Calculated properties

MoS (Cm) was studied in r²SCAN+rVV10, where its net magnetization equals 0.00 μB per atom.

A self-trapped hole in Nd(SO4)(OH) (P21/c) was studied in DFT-r2SCAN, where its stabilisation energy of the self-trapped state equals 1.08 eV, its trap level above the valence band edge equals 3.02 eV and its lattice distortion energy equals 1.94 eV.

Within DFT-r2SCAN, Cu6Zn3Sn3Se4S8 (Cm, monoclinic) is found to have a G of 29.9 GPa, an E-modulus of 79.0 GPa, a Poisson's coefficient ν of 0.32, a theoretical density of 5.00 g/cm^3, a bulk modulus (K) of 72.6 GPa and a universal elastic anisotropy (AU) of 0.91.

Within DFT-r2SCAN, YIr2In (P63/mmc, hexagonal) (+1.5% strain applied along the [1-100] axis) is found to have a mean transverse normal strain of -0.571 %.

Sr(H2SO4)(HSO4)2 (P-1) was studied in r²SCAN+rVV10, where its B0 equals 24 GPa.

Ca8Ni3Pt (Pm) was studied in DFT-r2SCAN, where its atomic volume equals 29.3 Å³ per atom.

Within DFT-r2SCAN, RbSrOs2O8 (C2/m) is found to have a total DOS at the Fermi energy calculated with SOC of 0.34 per eV per atom.

Within r²SCAN+D3(BJ), an atomically thin sheet of ordered In0.5Ga0.5S0.75Se0.25 (Cm, monoclinic) (layer count 1) (remark: doubtful) is found to have a conduction band minimum below the vacuum level of 4.10 eV.

K2TlCu2Cl6 (P-1, triclinic) was studied in DFT-HSE06, where its theoretical band gap in one spin channel equals 4.75 eV.

C6H12MgO14P2 (P-1, triclinic) was studied in r²SCAN+rVV10, where its C11 equals 48.9 GPa, its C12 equals 19.5 GPa, its C13 equals 23.3 GPa, its C22 equals 81.6 GPa, its C23 equals 17.0 GPa and its C33 equals 39.3 GPa.

Within r²SCAN with HSE06 band edges, a F monovacancy in CaF2 (Pnma, orthorhombic) (on the 4c site with fractional coordinates (0.48, 0.25, 0.84)) is found to have a number of unpaired electrons per defect of charge +1 of 0.00, a number of unpaired electrons per defect of charge 0 of 1 and a number of unpaired electrons per defect of charge -1 of 0.00.

Within DFT-r2SCAN, TiMoGe4 (C2/m) is found to have a partial DOS of Ti 3d states at EF per eV and Ti atom of 0.89, a partial DOS of Mo 4d states at EF per eV and Mo atom of 0.44, a partial DOS of Ge 4s states at EF per eV and Ge atom of 0.022 and a partial DOS of Ge 4p states at EF per eV and Ge atom of 0.13.